r2SCAN meta-GGA run on PbPtY (P6̄2m) finished: D_calc = 11.99 g/cm3, formation energy with respect to competing phases = -18 meV per atom, cohesive energy Ec = 5.17 eV atom⁻¹, density of states at the Fermi energy = 0.38 per eV per atom
r2SCAN meta-GGA run on GeVZr (I4/mmm) finished: D_calc = 7.04 g/cm3
r2SCAN meta-GGA run on CsSr2ReO6 (P21/m) finished: D_calc = 6.27 g/cm3, formation energy with respect to competing phases = 15 meV per atom, cohesive energy Ec = 5.36 eV atom⁻¹
r2SCAN+rVV10 run on Cl₂Mg (P4₂/nmc) finished: D_calc = 2.06 g/cm3, cohesive energy Ec = 3.59 eV atom⁻¹ [measured: Cl2Mg (R-3m): density = 2.316 g/cm³ (293 K), cohesive energy = 245.69 kcal/mol (single crystal, 0 K)]